Q: What does SOGGA11 give for V3MoN4 (P-6m2)?
A: The unit cell volume is 71.76 Å³ and the number of formula units Z is 1.

Q: What does PBEsol give for CsRbScTlCl<sub>6</sub> (F-43m, #216)?
A: The volume of the conventional unit cell is 1292 Å³ and the number of atoms in the cell is 40.

Q: What does MACE-MPA-0 (machine-learned potential) give for TiCrC2 (R-3m)?
A: The cell volume V (hexagonal axes) is 106.9 Å³ and the number of formula units Z is 3.

Task: estimate the PET-OMAD-S (machine-learned potential) result for LuTiH<sub>4</sub> (P4/mmm, #123).
Answer: unit cell volume (Z = 1) 50.39 Å³

Q: What does MACE-MPA-0 (machine-learned potential) give for Mg<sub>3</sub>CdZn<sub>2</sub>Te<sub>3</sub>S<sub>3</sub> (Pm, #6)?
A: The unit cell volume (24 atoms) is 666.5 Å³.

Task: estimate the HSE06+D3 result for ScIn(NH2)S2Cl (P21/m).
Answer: conventional cell volume 260.2 Å³ and number of formula units Z 2

Q: What does SevenNet-l3i5 (machine-learned potential) give for FeCo<sub>2</sub>Rh (I-4m2, #119)?
A: The conventional cell volume is 92.05 Å³ and the number of formula units Z is 2.

Q: What does r2SCAN+rVV10 give for Cs<sub>3</sub>Ag<sub>2</sub>F<sub>6</sub> (C2/c, #15)?
A: The cell volume V (44 atoms) is 899.4 Å³.

Task: estimate the GFN1-xTB (tight binding) result for SnGe<sub>11</sub> (P3m1, #156).
Answer: volume of the unit cell 298.9 Å³ and number of atoms in the cell 12

Q: What does r2SCAN give for Mg<sub>2</sub>InSbO<sub>6</sub> (R3, #146)?
A: The unit cell volume (hexagonal axes) is 336.3 Å³ and the number of formula units Z is 3.

Task: estimate the MS-B86bl result for V<sub>2</sub>Rh<sub>3</sub> (Immm, #71).
Answer: volume of the unit cell (10 atoms) 135.6 Å³

Q: What does r2SCAN give for FePt<sub>2</sub>Cu (P4/mmm, #123)?
A: The conventional cell volume is 54.76 Å³, the number of formula units Z is 1 and the volume per atom is 13.69 Å³.

Task: estimate the r2SCAN result for Na<sub>2</sub>CaTi<sub>3</sub>W<sub>3</sub>FeCo<sub>5</sub>As<sub>9</sub> (P31m, #157).
Answer: unit-cell volume (Z = 1) 414.0 Å³

Q: What does r2SCAN give for Ag<sub>2</sub>InBO<sub>4</sub> (I-4, #82)?
A: The unit-cell volume is 198.9 Å³ and the number of atoms in the cell is 16.

Task: estimate the r2SCAN+rVV10 result for Ba<sub>2</sub>CdUS<sub>5</sub> (Cmc2<sub>1</sub>, #36).
Answer: volume of the conventional unit cell 960.1 Å³ and number of formula units Z 4

Q: What does r2SCAN give for La<sub>6</sub>PtAg<sub>5</sub> (Cmmm, #65)?
A: The unit cell volume (24 atoms) is 650.6 Å³.

Q: What does AM05 give for RbMg2Zn2As3 (P-4m2)?
A: The unit cell volume is 191.5 Å³, the number of atoms in the cell is 8 and the volume per atom is 23.94 Å³.

Q: What does PET-OMAD-S (machine-learned potential) give for Ti<sub>2</sub>VMo<sub>2</sub> (R-3m, #166)?
A: The unit cell volume (hexagonal axes) is 223.8 Å³ and the number of atoms in the cell is 15.

Task: estimate the MACE-MPA-0 (machine-learned potential) result for ordered Sn<sub>0.5</sub>Ge<sub>0.5</sub>S (R-3m, #166).
Answer: cell volume (hexagonal axes) 270.8 Å³ and number of atoms in the cell 12

Task: estimate the r2SCAN+U+rVV10 result for Bi<sub>3</sub>NiO<sub>6</sub> (P-1, #2).
Answer: unit-cell volume 609.2 Å³ and number of formula units Z 4

Q: What does r2SCAN give for LiSbO3 (Fddd)?
A: The volume of the unit cell is 944.0 Å³ and the number of formula units Z is 16.

Q: What does SevenNet-0+D3(BJ) (machine-learned potential) give for HfZrTi<sub>2</sub>O<sub>8</sub> (I-4, #82)?
A: The volume of the conventional unit cell (24 atoms) is 256.2 Å³ and the volume per atom is 10.67 Å³.

Task: estimate the r2SCAN result for LaRh3Bi (Imma).
Answer: cell volume V (20 atoms) 400.8 Å³

Q: What does MACE-MPA-0+D3(BJ) (machine-learned potential) give for HgAlInTe<sub>4</sub> (C2, #5)?
A: The unit cell volume (Z = 2) is 466.1 Å³.

Task: estimate the PBE result for HfCo<sub>3</sub>Si<sub>2</sub> (P6/mmm, #191).
Answer: cell volume V (6 atoms) 76.44 Å³

Task: estimate the r2SCAN result for Zr2RuO6 (P21/c).
Answer: cell volume 820.8 Å³, number of formula units Z 8 and volume per atom 11.40 Å³

Q: What does r2SCAN give for HfTiW (Imma)?
A: The unit cell volume is 219.0 Å³ and the number of formula units Z is 4.

Task: estimate the SevenNet-l3i5 (machine-learned potential) result for CsTiO6I (C2).
Answer: unit-cell volume 324.7 Å³ and number of formula units Z 2

Q: What does PET-OMat-S (machine-learned potential) give for CaNi<sub>2</sub>O<sub>3</sub> (Immm, #71)?
A: The unit-cell volume (Z = 2) is 130.4 Å³.

Q: What does MS0 give for KBe<sub>4</sub>Sb<sub>3</sub> (P4/mmm, #123)?
A: The cell volume is 176.7 Å³, the number of atoms in the cell is 8 and the volume per atom is 22.09 Å³.

Task: estimate the LDA result for CaO4 (P2/m).
Answer: conventional cell volume 58.21 Å³, number of formula units Z 1 and volume per atom 11.64 Å³

Q: What does r2SCAN give for MgCd2S3 (P63mc)?
A: The unit cell volume (Z = 2) is 294.0 Å³.